{"formula": "AgSnF6", "sg": "P-1", "xc": "r2SCAN meta-GGA", "entropy of lattice vibrations at 50 K [J/(mol K)]": 27.2, "entropy of lattice vibrations at 100 K [J/(mol K)]": 74.4, "entropy of lattice vibrations at 200 K [J/(mol K)]": 158.4, "entropy of lattice vibrations at 298 K [J/(mol K)]": 221.6, "entropy of lattice vibrations at 600 K [J/(mol K)]": 348.8, "entropy of lattice vibrations at 1000 K [J/(mol K)]": 448.0}